IrCu3 (P4/nmm) was studied in r²SCAN, where its density of states at the Fermi level equals 0.38 per eV per atom.
Within r²SCAN, cubic Na<sub>5</sub>(CN<sub>2</sub>)<sub>3</sub> (Im-3m) is found to have a density of states at the Fermi level of 0.36 per eV per atom.
Within r²SCAN, tetragonal La-Cu-Zn compound LaCu<sub>2</sub>Zn<sub>4</sub> (I4/mmm) is found to have a density of states at the Fermi level of 0.31 per eV per atom.
tetragonal Ba-Mg-Ga-Al compound BaMgGa<sub>2</sub>Al (I-4m2) was studied in r²SCAN, where its density of states at the Fermi level equals 0.34 per eV per atom.
Within r²SCAN, tetragonal titanium indium germanide Ti<sub>4</sub>InGe<sub>7</sub> (I-4m2) is found to have a density of states at the Fermi level of 0.26 per eV per atom.
monoclinic Nb-Pd-In compound NbPd<sub>4</sub>In (C2/m) was studied in r²SCAN, where its density of states at the Fermi level equals 0.49 per eV per atom.
cubic Mg-Mn-Ru-Ga compound MgMnRuGa (F-43m) was studied in r²SCAN, where its density of states at the Fermi level equals 0.28 per eV per atom.
Within r²SCAN, orthorhombic Er-Ni-Ga compound ErNiGa<sub>2</sub> (Cmcm) is found to have a density of states at the Fermi level of 0.36 per eV per atom.
Within r²SCAN, tetragonal V-Fe-Pd compound VFePd<sub>6</sub> (P4/mmm) is found to have a density of states at the Fermi level of 0.62 per eV per atom.
Tl2InSe3 (C2/c) was studied in r2SCAN+rVV10, where its density of states at the Fermi level equals 0.31 per eV per atom.
Within r²SCAN, orthorhombic Sr-Ni-Ga compound SrNiGa<sub>4</sub> (Cmcm) is found to have a density of states at the Fermi level of 0.32 per eV per atom.
tetragonal dysprosium titanium silicide Dy<sub>2</sub>Ti<sub>3</sub>Si<sub>4</sub> (P4<sub>1</sub>2<sub>1</sub>2) was studied in r²SCAN, where its density of states at the Fermi level equals 0.61 per eV per atom.
Within r²SCAN, Ba5LaO6 (C2/m) is found to have a density of states at the Fermi level of 0.18 per eV per atom.
orthorhombic yttrium silicide Y<sub>8</sub>Si<sub>11</sub> (Imm2) was studied in r²SCAN, where its density of states at the Fermi level equals 0.38 per eV per atom.
Within r²SCAN, monoclinic Mg-Mn-Pt-Ga compound MgMnPt<sub>4</sub>Ga<sub>2</sub> (C2/m) is found to have a density of states at the Fermi level of 0.29 per eV per atom.
cubic cobalt silicide CoSi<sub>64</sub> (P-43m) was studied in r²SCAN, where its density of states at the Fermi level equals 0.040 per eV per atom.
Zr3Ir2Cu (Cmmm) was studied in r²SCAN, where its density of states at the Fermi level equals 0.63 per eV per atom.
rhombohedral tantalum carbide Ta<sub>3</sub>C<sub>2</sub> (R-3m) was studied in r²SCAN, where its density of states at the Fermi level equals 0.24 per eV per atom.
tetragonal Sr-Mg-Pt-Zn compound SrMgPt<sub>2</sub>Zn (I-4m2) was studied in r²SCAN, where its density of states at the Fermi level equals 0.35 per eV per atom.
Within r²SCAN, YCoCuGe2 (I-4m2) is found to have a density of states at the Fermi level of 0.30 per eV per atom.
monoclinic Sc-Zr-Ni compound ScZr<sub>2</sub>Ni<sub>2</sub> (C2/m) was studied in r²SCAN, where its density of states at the Fermi level equals 0.70 per eV per atom.
orthorhombic Ti-Nb-Cr compound TiNbCr (Imma) was studied in r²SCAN, where its density of states at the Fermi level equals 0.98 per eV per atom.
orthorhombic Sr-Pd-Zn-In compound SrPdZn<sub>2</sub>In (Imm2) was studied in r²SCAN, where its density of states at the Fermi level equals 0.52 per eV per atom.
Sr2Au4ZnSi3 (P-4m2) was studied in r²SCAN, where its density of states at the Fermi level equals 0.40 per eV per atom.
tetragonal Sc-Ti-Ir compound ScTi<sub>2</sub>Ir<sub>9</sub> (P4/mmm) was studied in r²SCAN, where its density of states at the Fermi level equals 0.90 per eV per atom.
Within r²SCAN, PdPtAg (P3m1) is found to have a density of states at the Fermi level of 1.02 per eV per atom.
Within r²SCAN, Y4Pt3Cu (Pm) is found to have a density of states at the Fermi level of 0.61 per eV per atom.
Within r²SCAN, monoclinic rhodium zinc germanide Rh<sub>4</sub>Zn<sub>5</sub>Ge (C2/m) is found to have a density of states at the Fermi level of 0.27 per eV per atom.
NiAs-type CrSb was studied in r²SCAN, where its density of states at the Fermi level equals 0.40 per eV per atom.
orthorhombic Ba-Zn-In compound Ba<sub>12</sub>Zn<sub>5</sub>In (Immm) was studied in r²SCAN, where its density of states at the Fermi level equals 0.92 per eV per atom.
monoclinic Ba-Au-Zn compound Ba<sub>7</sub>Au<sub>4</sub>Zn (Cm) was studied in r²SCAN, where its density of states at the Fermi level equals 0.68 per eV per atom.
ScMn2B6 (Immm) was studied in r²SCAN, where its density of states at the Fermi level equals 0.21 per eV per atom.